Q: What does r2SCAN+rVV10 give for glassy Si₀.₅₆Al₀.₃₅Zr₀.₀₉O₁.₀₃N₀.₅₃ (remark: a learned potential made the glass)?
A: The mass density (ρ) is 3.117 g/cm^3, the elastic modulus is 148.124 GPa, the average cation coordination number is 4.272, the average bond distance is 1.787 Å and the formation energy is -2.394 eV atom⁻¹.

Q: What does r2SCAN+rVV10 give for monoclinic LiMnO₄ in No. 14?
A: The calculated density is 3.00 g/cm^3, the signed distance to the hull of all other phases (positive above) is 168 meV per atom and the cohesion energy is 4.27 eV atom⁻¹.

Q: What does r2SCAN give for hexagonal Sr₃PbI₈ in No. 186?
A: The calculated density is 4.22 g/cm^3, the signed distance to the hull of all other phases (positive above) is 10 meV per atom and the cohesion energy is 3.16 eV atom⁻¹.

In experiments on LiMgBN2 (tetragonal), the density is 1.81 g/cm³ (X-ray density).
Task: estimate the r2SCAN+rVV10 result for tetragonal LiMgBN₂ in No. 119.
Answer: calculated density 1.86 g/cm^3, signed distance to the hull of all other phases (positive above) -1 meV per atom and cohesion energy 4.96 eV atom⁻¹

In the lab, Te2SeO7 (Pmn21) shows a density of 4.82 g/cm³ (directly measured density, not X-ray).
Task: estimate the r2SCAN+rVV10 result for orthorhombic Te₂SeO₇ in No. 31.
Answer: calculated density 4.92 g/cm^3, signed distance to the hull of all other phases (positive above) 37 meV per atom and cohesion energy 3.70 eV atom⁻¹

Q: What does r2SCAN+rVV10 give for amorphous As34Ga24Se42 (remark: a learned potential made the glass)?
A: The mass density (ρ) is 4.74 g/cm^3.

Q: What does r2SCAN+rVV10 give for glassy Se₆₂Sb₃₈ (remark: a learned potential made the glass)?
A: The mass density (ρ) is 5.252 g/cm^3, the average bond distance is 2.650 Å and the formation energy is -0.176 eV atom⁻¹.

Task: estimate the r2SCAN+rVV10 result for orthorhombic K₃TeSe₂Cl in No. 38.
Answer: calculated density 3.18 g/cm^3, signed distance to the hull of all other phases (positive above) 50 meV per atom and cohesion energy 3.01 eV atom⁻¹